Calculated properties

Crystal  Method  Remark  Result  measured
TaGe₂/In₂AsP (001) metal-semiconductor junction  r2SCAN with HSE06 band edges  this method failed a lab check: a barrier's change between two contacts on one III–V crystal; this method failed a lab check: a barrier's change between two nitrides or other such compounds on Si or Ge  φ_Bn 0.01 eV; φ_Bp 0.74 eV  -
LuPd (100) on an Y₂MoO₆ (110) substrate  r2SCAN+rVV10 with HSE06 band edges  this method failed a lab check: a barrier's change between two metals on one substrate  φ_Bn 0.236 eV; φ_Bp 3.09 eV  -
Cr3Si on SiGe(110)  r2SCAN with HSE06 band edges  -  φ_Bn 0.44 eV; φ_Bp 0.59 eV  -
fluorite-type CaF₂ (111) covered by TiN (001)  r2SCAN+rVV10 with HSE06 band edges  -  φ_Bn 2.20 eV  -
Fe(110) on SrSnO3(001) (orthorhombic perovskite structure)  r2SCAN+rVV10 with HSE06 band edges  the interface didn't stay intact  φ_Bn 0.02 eV  -
GaN channel with an a-Al₀.₅Y₀.₅O₁.₀₉N₀.₂₇ dielectric  r2SCAN with hybrid band edges  a learned potential made the glass; this method failed a lab check: barrier for electrons  ΔE_c (Al₀.₅Y₀.₅O₁.₀₉N₀.₂₇ minus GaN) 1.57 eV  -
ZrCu₅/Ge (111) metal-semiconductor junction  r2SCAN with HSE06 band edges  this method failed its lab check  φ_Bn 0.30 eV; φ_Bp 0.35 eV  -
MoNi₃/GaAs (001) metal-semiconductor junction  r2SCAN with HSE06 band edges  this method failed its lab check  φ_Bn 0.72 eV; φ_Bp 0.51 eV  -
BN (0001) (layered boron nitride type) covered by Al (001)  r2SCAN+rVV10 with HSE06 band edges  -  φ_Bn 3.25 eV  -
Ni₃Sn₄ (001) on a SiC₂N₄ (110) substrate  r2SCAN+rVV10 with HSE06 band edges  this method failed a lab check: a barrier's change between two metals on one substrate  φ_Bn 3.32 eV; φ_Bp 2.24 eV  -
orthorhombic perovskite-type CaTiO₃ (001) covered by Mo (110)  r2SCAN+rVV10 with HSE06 band edges  -  φ_Bn 0.04 eV  -
Cu/4H-SiC (0001̄) metal-semiconductor junction  r2SCAN with HSE06 band edges  this method failed its lab check  φ_Bn 1.13 eV; φ_Bp 2.01 eV  Cu on SiC (4H): Schottky barrier for electrons = 1.6 eV (300 K, n-type, I-V); Cu on SiC (6H): Schottky barrier for holes = 1.6 eV (single crystal, (0001) face, p-type, interface formed at 400 C, current-voltage)
Ir (110) on a TmNiSb (110) substrate  r2SCAN+rVV10 with HSE06 band edges  this method failed a lab check: a barrier's change between two metals on one substrate; 4f levels left out  φ_Bn 0.22 eV; φ_Bp 0.16 eV  -
Cu₃Al (021) on a Ba₄Ta₂O₉ (0001) substrate  r2SCAN+rVV10 with HSE06 band edges  this method failed a lab check: a barrier's change between two metals on one substrate  φ_Bn 4.76 eV; φ_Bp 0.838 eV  -
Fm-3m Au(111) on P-43m Cu3NbS4(110)  r2SCAN+rVV10 with HSE06 band edges  this method failed a lab check: a barrier's change between two metals on one substrate  φ_Bn 1.48 eV; φ_Bp 1.09 eV  -
amorphous In2O3 on GaN  r2SCAN with hybrid band edges  a learned potential made the glass; this method failed a lab check: barrier for electrons  ΔE_c (In₂O₃ minus GaN) -1.885 eV  In2O3 on GaN: Schottky barrier for electrons = 0.67 eV (298 K, Sn-doped In2O3 (ITO) contact, deposited at 1 sccm oxygen, ideality factor 1.75, I-V)
YRh₂ (111) on an InSb (111)A substrate  r2SCAN+rVV10 with HSE06 band edges  this method failed a lab check: a barrier's change between two metals on one substrate  φ_Bn -0.14 eV; φ_Bp 0.23 eV  -
ZrSiS (001) on a Sr₃Ti₂O₇ (001) substrate  r2SCAN+rVV10 with HSE06 band edges  this method failed a lab check: a barrier's change between two metals on one substrate  φ_Bn 2.74 eV; φ_Bp 0.72 eV  -
ZrTe₅ (010) on a rhombohedral InSe (0001) substrate  r2SCAN+rVV10 with HSE06 band edges  this method failed a lab check: a barrier's change between two metals on one substrate  φ_Bn 0.11 eV; φ_Bp 1.01 eV  -
BaAg₅ (101̄0) on a MgO (100) substrate  r2SCAN+rVV10 with HSE06 band edges  this method failed a lab check: a barrier's change between two metals on one substrate  φ_Bn 3.68 eV; φ_Bp 3.01 eV  -
MgPd (110) on a BaBiO₃ (111) substrate  r2SCAN+rVV10 with HSE06 band edges  this method failed a lab check: a barrier's change between two metals on one substrate  φ_Bn -0.20 eV; φ_Bp 0.79 eV  -
GaN channel with an a-Al₀.₇Ga₀.₃O₁.₅ dielectric  r2SCAN with hybrid band edges  a learned potential made the glass; this method failed a lab check: barrier for electrons  ΔE_c (Al₀.₇Ga₀.₃O₁.₅ minus GaN) 1.744 eV  -
Zr₅Si₃/4H-SiC (0001̄) metal-semiconductor junction  r2SCAN with HSE06 band edges  this method failed its lab check  φ_Bn 1.00 eV; φ_Bp 2.13 eV  -
Ta (100) on a TeO₂ (101) substrate  r2SCAN+rVV10 with HSE06 band edges  this method failed a lab check: a barrier's change between two metals on one substrate  φ_Bn 1.74 eV; φ_Bp 2.38 eV  -
Ti/AlGaN₂ (0001) metal-semiconductor junction  r2SCAN with HSE06 band edges  this method failed its lab check  φ_Bn 1.08 eV; φ_Bp 3.10 eV  -
Cu (110) on a ZrGeO₄ (001) substrate, fit 3  r2SCAN+rVV10 with HSE06 band edges  this method failed a lab check: a barrier's change between two metals on one substrate  φ_Bn 1.45 eV; φ_Bp 4.37 eV  -
monolayer HfS2 on 1T-TaS2  r2SCAN+rVV10 with HSE06 band edges  this method failed a lab check: a barrier's change between two contacts, against spectra  φ_Bn 0.394 eV; φ_Bp 1.659 eV  -
Pd2Si on Ga2AsSb(001)  r2SCAN with HSE06 band edges  this method failed a lab check: a barrier's change between two contacts on one III–V crystal; this method failed a lab check: a barrier's change between two nitrides or other such compounds on Si or Ge  φ_Bn 0.16 eV; φ_Bp 0.26 eV  -
MoSi₂ (001) on a SrSnO₃ (001) substrate  r2SCAN+rVV10 with HSE06 band edges  this method failed a lab check: a barrier's change between two metals on one substrate  φ_Bn 0.12 eV; φ_Bp 3.45 eV  -
ZrSi₂/GaSb (110) metal-semiconductor junction  r2SCAN with HSE06 band edges  this method failed a lab check: a barrier's change between two contacts on one III–V crystal; this method failed a lab check: a barrier's change between two nitrides or other such compounds on Si or Ge  φ_Bn 0.340 eV; φ_Bp 0.198 eV  -
NiGe/Si (110) metal-semiconductor junction  r2SCAN with HSE06 band edges  -  φ_Bn 0.57 eV; φ_Bp 0.55 eV  -
Ge channel with an a-Nb₀.₉Hf₀.₁O₂.₄₅ dielectric  r2SCAN with hybrid band edges  a learned potential made the glass; this method failed its lab check  ΔE_c (Nb₀.₉Hf₀.₁O₂.₄₅ minus Ge) 1.353 eV; ΔE_v (barrier for holes from Ge into Nb₀.₉Hf₀.₁O₂.₄₅) 3.382 eV  -